First-principles data

formula  space group  method  conventional cell volume [Å³]  number of atoms in the cell  volume per atom [Å³]
C14H12ClN3OS  P-1, no. 2  r2SCAN+rVV10  641.9  64  10.03